Computed values

crystal	space group	functional	result
monoclinic YSr₂CsBr₈	P2/m, monoclinic	r²SCAN + SOC	spin-splitting energy ΔE (VB) 0.00 meV; valence-band spin-splitting coefficient α 0.00 eV Å; spin-orbit-induced spin splitting in the conduction band 0.00 meV; SOC-induced spin-splitting parameter α (conduction band) 0.00 eV Å
rhombohedral Hf₃Li₄S₈	R3̄m, rhombohedral	r²SCAN + SOC	spin-splitting energy ΔE (VB) 0.00 meV; valence-band spin-splitting coefficient α 0.00 eV Å; spin-orbit-induced spin splitting in the conduction band 0.00 meV; SOC-induced spin-splitting parameter α (conduction band) 0.00 eV Å
monoclinic Li₄Ge₉O₂₀	C2, monoclinic	r²SCAN + SOC	spin-splitting energy ΔE (VB) 0.00 meV; spin-orbit-induced spin splitting in the conduction band 0.00 meV
monoclinic NbY₂KO₆	C2/m, monoclinic	r²SCAN + SOC	spin-splitting energy ΔE (VB) 0.00 meV; valence-band spin-splitting coefficient α 0.00 eV Å; spin-orbit-induced spin splitting in the conduction band 0.00 meV; SOC-induced spin-splitting parameter α (conduction band) 0.00 eV Å
tetragonal ZrP₂Se₆	P4₂/m, tetragonal	r²SCAN + SOC	spin-splitting energy ΔE (VB) 0.00 meV; valence-band spin-splitting coefficient α 0.00 eV Å; spin-orbit-induced spin splitting in the conduction band 0.00 meV; SOC-induced spin-splitting parameter α (conduction band) 0.00 eV Å
monoclinic SnBiTlS₃	P2₁/m, monoclinic	r²SCAN + SOC	spin-splitting energy ΔE (VB) 0.00 meV; valence-band spin-splitting coefficient α 0.00 eV Å; spin-orbit-induced spin splitting in the conduction band 0.00 meV; SOC-induced spin-splitting parameter α (conduction band) 0.00 eV Å
PbZrF6	Fm-3m	r²SCAN + SOC	spin-splitting energy ΔE (VB) 0.00 meV; valence-band spin-splitting coefficient α 0.00 eV Å; spin-orbit-induced spin splitting in the conduction band 0.00 meV; SOC-induced spin-splitting parameter α (conduction band) 0.00 eV Å
monoclinic Ta₂La₂O₇F₂	C2/m, monoclinic	r²SCAN + SOC	spin-splitting energy ΔE (VB) 0.00 meV; valence-band spin-splitting coefficient α 0.00 eV Å; spin-orbit-induced spin splitting in the conduction band 0.00 meV; SOC-induced spin-splitting parameter α (conduction band) 0.00 eV Å
rhombohedral HfRaF₆	R3̄m, rhombohedral	r²SCAN + SOC	spin-splitting energy ΔE (VB) 0.00 meV; valence-band spin-splitting coefficient α 0.00 eV Å; spin-orbit-induced spin splitting in the conduction band 0.00 meV; SOC-induced spin-splitting parameter α (conduction band) 0.00 eV Å
monoclinic NbYO₄	C2/m, monoclinic	r²SCAN + SOC	spin-splitting energy ΔE (VB) 0.00 meV; valence-band spin-splitting coefficient α 0.00 eV Å; spin-orbit-induced spin splitting in the conduction band 0.00 meV; SOC-induced spin-splitting parameter α (conduction band) 0.00 eV Å
monoclinic KRb₃As₂O₅	Cm, monoclinic	r²SCAN + SOC	spin-splitting energy ΔE (VB) 0.00 meV; spin-orbit-induced spin splitting in the conduction band 18 meV
KLuP2O7	P21/c	r²SCAN + SOC	spin-splitting energy ΔE (VB) 0.00 meV; valence-band spin-splitting coefficient α 0.00 eV Å; spin-orbit-induced spin splitting in the conduction band 0.00 meV; SOC-induced spin-splitting parameter α (conduction band) 0.00 eV Å
tetragonal Ga₃CuP₂Se₂	P4̄m2, tetragonal	r²SCAN + SOC	spin-splitting energy ΔE (VB) 0.00 meV; spin-orbit-induced spin splitting in the conduction band 0.00 meV; SOC-induced spin-splitting parameter α (conduction band) 0.07 eV Å
monoclinic K₄As₂O₅	Cm, monoclinic	r²SCAN + SOC	spin-splitting energy ΔE (VB) 0.00 meV; spin-orbit-induced spin splitting in the conduction band 0.00 meV
monoclinic Be₂MgCs₂Se₄	C2/m, monoclinic	r²SCAN + SOC	spin-splitting energy ΔE (VB) 0.00 meV; valence-band spin-splitting coefficient α 0.00 eV Å; spin-orbit-induced spin splitting in the conduction band 0.00 meV; SOC-induced spin-splitting parameter α (conduction band) 0.00 eV Å
C8H10N4O4S	P-1	r²SCAN + SOC	spin-splitting energy ΔE (VB) 0.00 meV; valence-band spin-splitting coefficient α 0.00 eV Å; spin-orbit-induced spin splitting in the conduction band 0.00 meV; SOC-induced spin-splitting parameter α (conduction band) 0.00 eV Å
triclinic C₉H₉ClCuN₅	P1̄, triclinic	r²SCAN + SOC	spin-splitting energy ΔE (VB) 0.00 meV; valence-band spin-splitting coefficient α 0.00 eV Å; spin-orbit-induced spin splitting in the conduction band 0.00 meV; SOC-induced spin-splitting parameter α (conduction band) 0.00 eV Å
tetragonal SnBaTl₂Te₄	I4̄2m, tetragonal	r²SCAN + SOC	spin-splitting energy ΔE (VB) 2 meV; valence-band spin-splitting coefficient α 0.12 eV Å; spin-orbit-induced spin splitting in the conduction band 78 meV
C8H6F3IO6S	P-1	r²SCAN + SOC	spin-splitting energy ΔE (VB) 0.00 meV; valence-band spin-splitting coefficient α 0.00 eV Å; spin-orbit-induced spin splitting in the conduction band 0.00 meV; SOC-induced spin-splitting parameter α (conduction band) 0.00 eV Å
GeO2	P1	r²SCAN + SOC	spin-splitting energy ΔE (VB) 0.00 meV; spin-orbit-induced spin splitting in the conduction band 0.00 meV
orthorhombic FrN₂H₅	Pnma, orthorhombic	r²SCAN + SOC	spin-splitting energy ΔE (VB) 0.00 meV; valence-band spin-splitting coefficient α 0.00 eV Å; spin-orbit-induced spin splitting in the conduction band 0.00 meV; SOC-induced spin-splitting parameter α (conduction band) 0.00 eV Å
monoclinic TaMg₂N₃	C2/c, monoclinic	r²SCAN + SOC	spin-splitting energy ΔE (VB) 0.00 meV; valence-band spin-splitting coefficient α 0.00 eV Å; spin-orbit-induced spin splitting in the conduction band 0.00 meV; SOC-induced spin-splitting parameter α (conduction band) 0.00 eV Å
monoclinic HgCdC₂O₆	C2/c, monoclinic	r²SCAN + SOC	spin-splitting energy ΔE (VB) 0.00 meV; valence-band spin-splitting coefficient α 0.00 eV Å; spin-orbit-induced spin splitting in the conduction band 0.00 meV; SOC-induced spin-splitting parameter α (conduction band) 0.00 eV Å
trigonal Cs₃Sb₂Cl₉	P3̄m1, trigonal	r²SCAN + SOC	spin-splitting energy ΔE (VB) 0.00 meV; valence-band spin-splitting coefficient α 0.00 eV Å; spin-orbit-induced spin splitting in the conduction band 0.00 meV; SOC-induced spin-splitting parameter α (conduction band) 0.00 eV Å